Simulation summary

Calculations on Al5Co4Fe (P4/mmm) with r²SCAN yield an energy above hull of 7 meV/atom, a cohesive energy of 4.62 eV/atom, a states at Fermi level of 0.20 per eV per atom, an unenhanced Sommerfeld coefficient of 4.8 mJ/(mol K²) and a density of 6.10 g/cm³.

Calculations on MoCs2Br5I (I4mm) (under biaxial strain of -1.5% in the (001) plane) with PBEsol+DMFT (remark: doubtful: the differences between the cells may be largely numerical noise or rounding) yield an electronic heat capacity coefficient γ of 135.18 mJ/(mol K²).

With r²SCAN, we obtain for Fe5NbZr2B2 (P4/mbm) an energy above hull of 217 meV/atom, a cohesive energy of 5.56 eV/atom, a states at Fermi level of 0.36 per eV per atom, an unenhanced Sommerfeld coefficient of 8.4 mJ/(mol K²) and a density of 8.08 g/cm³.

Calculations on Ga4CuCo5 (P4/mmm) with r²SCAN yield an energy above hull of 67 meV/atom, a cohesive energy of 3.97 eV/atom, a states at Fermi level of 0.28 per eV per atom, an unenhanced Sommerfeld coefficient of 6.7 mJ/(mol K²) and a density of 9.02 g/cm³.

With PET-OMAD-S (machine-learned potential), we obtain for AlPd (R-3m) a mean linear thermal expansion coefficient at 300 K of 14.47 10⁻⁶/K, a mean Grüneisen parameter at 300 K of 2.441, a heat capacity at constant pressure at 300 K of 47.76 J/(mol K) and an entropy at 298.15 K of 65.94 J/(mol K).

Calculations on indium arsenate (InAsO4) (Cmmm) with GGA-PBEsol yield a lowest optical phonon at the zone centre (negative if imaginary) of 57.28 cm⁻¹, a mean linear thermal expansion coefficient at 300 K of 5.473 10⁻⁶/K, a mean Grüneisen parameter at 300 K of 1.042, a heat capacity at constant pressure at 300 K of 112.44 J/(mol K) and an entropy at 298.15 K of 112.92 J/(mol K). When InAsO4 (phase not stated) is measured, the heat capacity is 119.32 J/(mol K) (298 K).

Calculations on Ti8Co2PdSb4 (I-42m) with r²SCAN yield an energy above hull of 55 meV/atom, a cohesive energy of 4.61 eV/atom, a states at Fermi level of 0.53 per eV per atom, an unenhanced Sommerfeld coefficient of 18.8 mJ/(mol K²), a density of 6.88 g/cm³ and a formation energy with spin-orbit coupling of -0.527 eV/atom.

With r²SCAN, we obtain for GaZn3Y3 (Imm2) an energy above hull of 52 meV/atom, a cohesive energy of 3.27 eV/atom, a states at Fermi level of 0.75 per eV per atom, an unenhanced Sommerfeld coefficient of 12.39 mJ/(mol K²) and a density of 5.72 g/cm³.

Calculations on Fe4ErGe2 (Pnnm) with r²SCAN yield an energy above hull of 34 meV/atom, a states at Fermi level of 0.45 per eV per atom, an unenhanced Sommerfeld coefficient of 7.35 mJ/(mol K²), a density of 8.57 g/cm³ and a net moment without 4f moments of 9.71 μB per formula unit.

Calculations on bulk PtSn2 with r²SCAN yield a volume change on forming from the elements of -3.36 %, a heat of formation of -151.2 kJ/mol, an energy above competing phases of -6.9 kJ/mol, a Young's modulus of 82.4 GPa, a bulk modulus of 106 GPa and a shear modulus of 30 GPa.

Calculations on a (100)-oriented CoLaSr surface (Cmcm) (3.9 Å thick layer) with PBEsol+DMFT (remark: doubtful: a label or description may not fit the structure that was computed) yield an electronic heat capacity coefficient γ of 12.777 mJ/(mol K²).

With PBEsol+DMFT, we obtain for Ni7RhPd2 (C2) an electronic heat capacity coefficient γ of 126.3 mJ/(mol K²).